DFT results

Q: What does r2SCAN shifted to the HSE06 gap give for Li₂Tl₃NpS₆ (C2/m)?
A: The calculated absorption threshold measured from the band-gap energy is 0.19 eV, the lowest photon energy with direct absorption coefficient α_dir ≥ 10 μm⁻¹ is 2.28 eV, the linear absorption coefficient (direct transitions, 589 nm) is 5.3 per μm and the ideal solar cell efficiency η (thickness L = 0.5 μm, direct absorption) is 23.6 %.

Task: estimate the PET-MAD, harmonic, on a structure that the potential relaxed and DFT didn't result for Ba2Mg3O5 (Pmmn).
Answer: lowest zone-center optical phonon frequency (MLIP, imaginary shown as negative) 47 cm-1, maximum phonon frequency at Γ from a machine-learned interatomic potential (no NAC) 623 cm-1, phonon ω_min over cell-doubling q (ML potential, < 0 if imaginary) 25 cm-1, MLIP minimum phonon frequency ω_min (negative if imaginary, otherwise 0) 0 cm-1, maximum phonon frequency (machine-learning potential) 623 cm-1 and average phonon frequency from a machine-learning interatomic potential 311 cm-1

Q: What does r2SCAN with HSE06 band edges give for WSi2 on Si(111), with segregated Ir (remark: this method failed its lab check)?
A: The φ_Bn is 0.77 eV and the φ_Bp is 0.35 eV.

Q: What does PET-OMAD-S (machine-learned potential) give for Sr₂AgMg (Amm2)?
A: The volume per atom is 33.9 Å³/atom.

Q: What does DFT-r2SCAN give for WPt₆Ag (P4/mmm)?
A: The CIELAB lightness L* is 87, the CIELAB a* is 0.00, the b* coordinate in CIELAB colour space is 0.00 and the chroma C* is 0.00.

Task: estimate the DFT-r2SCAN result for HfBe (Cmcm).
Answer: second-order elastic constant C11 170 GPa, second-order elastic constant C12 94.0 GPa, second-order elastic constant C13 88.4 GPa, second-order elastic constant C22 219 GPa, second-order elastic constant C23 68.0 GPa and second-order elastic constant C33 212 GPa

Task: estimate the r2SCAN+U result for Zn₂Ta₂VO₈ (C2/c).
Answer: E_f -2.61 eV per atom

Q: What does DFT-r2SCAN give for La2NiGe (P21/m)?
A: The La 5d electron count per atom (filled states) is 2.2, the normalized first moment of the occupied La 5d projected density of states about E_F is -1.78 eV, the La 4f electron count per atom (filled states) is 0.2, the normalized first moment of the occupied La 4f projected density of states about E_F is -1.35 eV, the Ni 3d electron count per atom (filled states) is 8.8 and the normalized first moment of the occupied Ni 3d projected density of states about E_F is -1.85 eV.